r2SCAN gives MgFeRh4Al2 (P4/mmm) a main component Vzz of the EFG tensor at Mg of -0.06 ×10²¹ V/m², a Mg-site field-gradient asymmetry parameter of 0.00, an absolute value of the nuclear quadrupole coupling constant of magnesium of 0.269 MHz, a highest zero-field quadrupole resonance frequency of the Mg nuclei of 0.081 MHz, a main component Vzz of the EFG tensor at Fe of 0.70 ×10²¹ V/m² and a Fe-site field-gradient asymmetry parameter of 0.00.
r2SCAN+rVV10 predicts that C16H18OS (No. 2) has a number of 2p electrons per carbon atom in filled states of 2.9, a DOS-weighted average of E − E_VBM over occupied C 2p states of -4.41 eV, a number of 1s electrons per hydrogen atom in filled states of 0.7, a DOS-weighted average of E − E_VBM over occupied H 1s states of -5.30 eV, a number of 2p electrons per oxygen atom in filled states of 4.6 and a DOS-weighted average of E − E_VBM over occupied O 2p states of -3.76 eV.